Compound & Space group & System & Functional & Remark & Result & experiment \\
\hline
Sr2CaGa2 & R-3m & - & DFT-r2SCAN & - & N_4d(E$_{F}$) of Sr in states/(eV·Sr atom) 0.55; N_3d(E$_{F}$) of Ca in states/(eV·Ca atom) 0.28; N_4s(E$_{F}$) of Ga in states/(eV·Ga atom) 0.014; N_4p(E$_{F}$) of Ga in states/(eV·Ga atom) 0.45 & - \\
KAgTeBr$_{6}$ & P312 & - & r2SCAN+rVV10 & - & conduction-band effective mass 1.40 mₑ & - \\
single-layer PtS$_{2}$ supported on NiAl(110) & - & - & r2SCAN+rVV10 & the sheet didn't stay whole & work of adhesion W$_{adh}$ for rigid separation 1.442 J/m2; sheet-to-surface distance 2.16 angstrom; work function Φ of the contact 4.911 eV; E$_{vac}$(with sheet) − E$_{vac}$(without sheet) 0.405 eV & - \\
Cu$_{5}$O(PO$_{4}$)$_{3}$ & P2$_{1}$/m & - & DFT-HSE06 & - & theoretical single-spin-channel band gap 3.37 eV & - \\
InAl3P3As & Cm & neutral In vacancy, 48-atom cell & DFT-PBEsol & - & net spin magnetisation per cell 0.997 μ_B; largest single-site spin moment (m$_{max}$) 0.319 μ_B & - \\
Sr$_{2}$ScSbO$_{6}$ & R$\bar{3}$ & - & r2SCAN+D3(BJ)-ATM & - & lowest zone-center optical phonon frequency (negative if imaginary) 15.23 1/cm; mean high-frequency relative permittivity 3.891; zero-frequency electronic refractive index (directional average) 1.973; refractive index difference n$_{e}$ − n$_{o}$ -0.017 & - \\
amorphous Si3N4 & - & P on N's site, mean over sites & DFT-HSE06 & this method failed its lab check in oxides; a learned potential made the glass; the carrier often lies away from the defect & (0/-) acceptor level above the valence band 3.18 eV; (0/-) acceptor level below the conduction band 1.03 eV & - \\
HgGaCl$_{4}$ & P$\bar{1}$ & - & r2SCAN+rVV10 & - & occupied Cl 3p band centre relative to the VBM -2.00 eV & - \\
Ca$_{3}$O$_{2}$(SO$_{4}$) & Cmc2$_{1}$ & - & DFT-r2SCAN & - & minimum sulfur–oxygen bond distance d$_{min}$ 1.48 angstrom; minimum calcium–oxygen bond distance d$_{min}$ 2.13 angstrom & - \\
Ca2ZnIn2 & C2/m & - & DFT-r2SCAN & - & resistivity × MFP, worst axis 27.4 ×10⁻¹⁶ Ω m² & - \\
Hf$_{2}$Pt$_{2}$InSb & I$\bar{4}$2d & - & r2SCAN with spin–orbit coupling & - & magnitude of the valence-band spin splitting 0.00 meV; α (VB spin splitting) 0.12 eV Å; spin-splitting energy ΔE (CB) 9 meV; conduction-band spin-splitting constant α 0.23 eV Å & - \\
Hg$_{6}$S$_{5}$Se & P3m1 & - & PET-MAD-S 1.6 (machine-learned potential) & - & bulk modulus B$_{0}$ 52 GPa & - \\
Sc$_{5}$Cu$_{4}$In & P4/mmm & - & DFT-r2SCAN & - & avg. Bader vol. (Sc) 11.9 Å³; avg. Bader vol. (Cu) 22.6 Å³; avg. Bader vol. (In) 30.2 Å³ & - \\
Rb$_{2}$LaScS$_{4}$ & P2/m & - & r2SCAN+rVV10 & - & principal component of the electric field gradient at the lanthanum site 7.95 ×10²¹ V/m²; EFG asymmetry parameter η at the La site 0.77; La quadrupolar coupling constant C$_{Q}$ (absolute value) 39.6 MHz; highest-frequency La NQR line 7.94 MHz; principal component of the electric field gradient at the scandium site 1.35 ×10²¹ V/m²; EFG asymmetry parameter η at the Sc site 0.58 & - \\
CuGeO3 & P21/c & - & r2SCAN+U & - & ρ$_{calc}$ 5.98 g/cm³; energy above the convex hull of competing phases 61 meV per atom & CuGeO3 (Pmma): density 5.11 g/cm³ \\
In$_{4}$Te$_{3}$(010) [Pnnm]/KN$_{3}$(001) [I4/mcm] junction & - & - & r2SCAN+rVV10 with HSE06 band edges & - & valence band discontinuity ΔE$_{v}$ (positive if higher in In$_{4}$Te$_{3}$) 2.36 eV; conduction band discontinuity ΔE$_{c}$ (positive if higher in In$_{4}$Te$_{3}$) -2.70 eV & - \\